DFT results

Task: estimate the r2SCAN+U+rVV10 shifted to the HSE06 gap result for BiCl₆MnNa (space group P3̄1c, #163).
Answer: threshold energy for direct absorption of 1 per micrometer 4.70 eV, calculated absorption onset energy minus bandgap 0.01 eV, threshold energy for direct absorption of 10 per micrometer 4.98 eV, 589 nm absorption coefficient due to k-conserving transitions 0.00 per μm and ideal solar conversion efficiency of a 0.5 micron thick PV cell without phonon-assisted absorption 0.0 %

Q: What does r2SCAN shifted to the HSE06 gap + SOC give for Rb3AcU2O9 (space group P-3m1)?
A: The threshold energy for direct absorption of 1 per micrometer is 3.82 eV, the calculated absorption onset energy minus bandgap is 0.73 eV, the threshold energy for direct absorption of 10 per micrometer is 4.57 eV, the 589 nm absorption coefficient due to k-conserving transitions is 0.00 per μm and the ideal solar conversion efficiency of a 0.5 micron thick PV cell without phonon-assisted absorption is 0.8 %.

Task: estimate the r2SCAN shifted to the HSE06 gap result for AlO₆Y₃ (space group Cmc2₁, #36).
Answer: threshold energy for direct absorption of 1 per micrometer 6.51 eV, calculated absorption onset energy minus bandgap 0.43 eV, threshold energy for direct absorption of 10 per micrometer 6.70 eV, 589 nm absorption coefficient due to k-conserving transitions 0.00 per μm and ideal solar conversion efficiency of a 0.5 micron thick PV cell without phonon-assisted absorption 0.0 %

Q: What does r2SCAN+rVV10 shifted to the HSE06 gap give for KPrSSe (space group R3m, #160) (remark: 4f levels left out)?
A: The threshold energy for direct absorption of 1 per micrometer is 3.35 eV, the calculated absorption onset energy minus bandgap is 0.56 eV, the threshold energy for direct absorption of 10 per micrometer is 3.48 eV, the 589 nm absorption coefficient due to k-conserving transitions is 0.00 per μm and the ideal solar conversion efficiency of a 0.5 micron thick PV cell without phonon-assisted absorption is 1.6 %.

Task: estimate the r2SCAN+rVV10 shifted to the HSE06 gap result for C₆H₆As₂Cl₄N₂ (space group P1̄, #2).
Answer: threshold energy for direct absorption of 1 per micrometer 3.91 eV, calculated absorption onset energy minus bandgap 0.13 eV, threshold energy for direct absorption of 10 per micrometer 4.29 eV, 589 nm absorption coefficient due to k-conserving transitions 0.00 per μm and ideal solar conversion efficiency of a 0.5 micron thick PV cell without phonon-assisted absorption 0.1 %

Q: What does r2SCAN+rVV10 shifted to the HSE06 gap give for Li₂IBr·2H₂O (space group Pmm2, #25)?
A: The threshold energy for direct absorption of 1 per micrometer is 5.25 eV, the calculated absorption onset energy minus bandgap is 0.25 eV, the threshold energy for direct absorption of 10 per micrometer is 6.05 eV, the 589 nm absorption coefficient due to k-conserving transitions is 0.00 per μm and the ideal solar conversion efficiency of a 0.5 micron thick PV cell without phonon-assisted absorption is 0.0 %.

Q: What does r2SCAN+rVV10 shifted to the HSE06 gap give for CaCl₆DyK (space group P3̄1c, #163) (remark: 4f levels left out)?
A: The threshold energy for direct absorption of 1 per micrometer is 6.90 eV, the calculated absorption onset energy minus bandgap is 0.09 eV, the threshold energy for direct absorption of 10 per micrometer is 7.01 eV, the 589 nm absorption coefficient due to k-conserving transitions is 0.00 per μm and the ideal solar conversion efficiency of a 0.5 micron thick PV cell without phonon-assisted absorption is 0.0 %.

Q: What does r2SCAN shifted to the HSE06 gap give for Na6H5Cl (space group C2/m)?
A: The threshold energy for direct absorption of 1 per micrometer is 5.31 eV, the calculated absorption onset energy minus bandgap is 0.18 eV, the threshold energy for direct absorption of 10 per micrometer is 5.52 eV, the 589 nm absorption coefficient due to k-conserving transitions is 0.00 per μm and the ideal solar conversion efficiency of a 0.5 micron thick PV cell without phonon-assisted absorption is 0.0 %.

Task: estimate the r2SCAN+rVV10 shifted to the HSE06 gap result for C₂₂H₂₈Cd₃N₂O₁₄P₂ (space group P1̄, #2).
Answer: threshold energy for direct absorption of 1 per micrometer 4.79 eV, calculated absorption onset energy minus bandgap 0.00 eV, threshold energy for direct absorption of 10 per micrometer 4.83 eV, 589 nm absorption coefficient due to k-conserving transitions 0.00 per μm and ideal solar conversion efficiency of a 0.5 micron thick PV cell without phonon-assisted absorption 0.0 %

Q: What does r2SCAN shifted to the HSE06 gap give for ordered Na₂Cd₀.₅Zn₀.₅Si₂O₆ (space group C2, #5)?
A: The threshold energy for direct absorption of 1 per micrometer is 5.53 eV, the calculated absorption onset energy minus bandgap is 0.28 eV, the threshold energy for direct absorption of 10 per micrometer is 6.50 eV, the 589 nm absorption coefficient due to k-conserving transitions is 0.00 per μm and the ideal solar conversion efficiency of a 0.5 micron thick PV cell without phonon-assisted absorption is 0.0 %.

Task: estimate the r2SCAN+rVV10 shifted to the HSE06 gap result for Br₆Cs₂Li₂Sn (space group C2/m, #12).
Answer: threshold energy for direct absorption of 1 per micrometer 3.96 eV, calculated absorption onset energy minus bandgap 0.27 eV, threshold energy for direct absorption of 10 per micrometer 4.10 eV, 589 nm absorption coefficient due to k-conserving transitions 0.00 per μm and ideal solar conversion efficiency of a 0.5 micron thick PV cell without phonon-assisted absorption 0.0 %

Task: estimate the r2SCAN shifted to the HSE06 gap result for CaFKNb₂O₆ (space group Imma, #74).
Answer: threshold energy for direct absorption of 1 per micrometer 4.79 eV, calculated absorption onset energy minus bandgap 0.38 eV, threshold energy for direct absorption of 10 per micrometer 5.00 eV, 589 nm absorption coefficient due to k-conserving transitions 0.00 per μm and ideal solar conversion efficiency of a 0.5 micron thick PV cell without phonon-assisted absorption 0.0 %